First-principles data

When Mn3CoPd12 (P4/mmm) is calculated with r²SCAN, the cell volume V is 235.2 Å³ and the number of formula units Z is 1.
We ran SevenNet-l3i5 (machine-learned potential) on MgZn7S4O4 (Cm) and found that its unit cell volume is 511.4 Å³ and its number of formula units Z is 2.
When CaCu2Al (R-3m) is calculated with r²SCAN+D4, the cell volume (hexagonal axes) is 228.0 Å³ and the number of formula units Z is 3.
When Li3BiTe4 (I4/mmm) is calculated with PBEsol, the volume of the conventional unit cell is 418.4 Å³ and the number of formula units Z is 2.
We ran optB88-vdW on YSbO2F2 (P-4m2) and found that its unit-cell volume is 84.46 Å³ and its number of formula units Z is 1.
When Ni2CoMoO6 (Cmmm) is calculated with r²SCAN+U, the unit cell volume (Z = 2) is 241.2 Å³.
When AgZn2GaS4 (Pmn21) is calculated with r²SCAN, the cell volume V is 328.8 Å³, the number of atoms in the cell is 16 and the volume per atom is 20.55 Å³.
We ran r²SCAN on AlRuO4 (Cmmm) and found that its volume of the unit cell is 117.2 Å³ and its number of formula units Z is 2.
When Hg2Cd2S3Se (P3m1) is calculated with WC, the cell volume V (8 atoms) is 207.9 Å³.
We ran r²SCAN+rVV10 on AgTaSb2S6 (Pbcn) and found that its volume of the conventional unit cell (Z = 4) is 879.6 Å³ and its volume per atom is 21.99 Å³.
When ordered In0.5Ga0.5As (P3m1) is calculated with r²SCAN, the cell volume (4 atoms) is 102.4 Å³.
When HfZr5In6 (Immm) is calculated with r²SCAN, the unit cell volume is 524.1 Å³, the number of formula units Z is 2 and the volume per atom is 21.84 Å³.